DFT results

lutetium metaphosphate in Cc was studied in r²SCAN, where its unit cell volume equals 2228 Å³ and its number of atoms in the cell equals 156.

TaAuSe in C2/m was studied in r2SCAN+rVV10, where its unit cell volume equals 2520 Å³ and its number of atoms in the cell equals 132.

In$_{4}$AgCo$_{2}$Ti$_{4}$ in P2/m was studied in r²SCAN, where its unit cell volume (Z = 1) equals 193.3 Å³.

Zr$_{3}$Hf$_{2}$YN$_{6}$ in C2/m was studied in SevenNet-l3i5 (machine-learned potential), where its unit cell volume (24 atoms) equals 298.7 Å³ and its volume per atom equals 12.45 Å³.

AuPtBa$_{2}$ in P2$_{1}$/m was studied in r²SCAN, where its unit cell volume equals 252.1 Å³ and its number of formula units Z equals 2.

half-Heusler BiRhZr was studied in r²SCAN, where its unit cell volume (Z = 4) equals 262.9 Å³ and its volume per atom equals 21.91 Å³.

Within r2SCAN+U, fredrikssonite (Mg$_{2}$MnO$_{5}$B) is found to have a unit cell volume (Z = 4) of 341.3 Å³.

Within PET-OMat-S (machine-learned potential), LuAu4Sn in P6/mmm is found to have a unit cell volume of 124.3 Å³ and a number of atoms in the cell of 6.